First-principles data

Formula  Space group  Functional  Remark  Result
In3Ga2As4Sb  R3m  r2SCAN+D3(BJ)-ATM  -  unit-cell volume (hexagonal axes, 30 atoms) 814.4 Å³
Li₂InNaRb₄Te₄  No. 121  WC  -  unit-cell volume 854.2 Å³; number of formula units Z 2; volume per atom 35.59 Å³
Pb₂SbI  No. 156  PET-MAD-S 1.6 (machine-learned potential)  -  unit-cell volume 164.9 Å³; number of atoms in the cell 4
Hf₃Ge₂  No. 127  PET-OMat-S (machine-learned potential)  -  unit-cell volume (10 atoms) 189.6 Å³
Au₄RhBa₇  No. 8  r2SCAN  -  unit-cell volume 934.8 Å³; number of formula units Z 2
Cu₂ScYO₂TeSe  No. 44  SevenNet-0 (machine-learned potential)  -  unit-cell volume 543.4 Å³; number of atoms in the cell 32
Fe₂BiAcO₆  No. 8  r2SCAN  -  unit-cell volume (20 atoms) 254.6 Å³
MnPt2Al4  R-3m  r2SCAN  doubtful  unit-cell volume (hexagonal axes) 323.0 Å³; number of atoms in the cell 21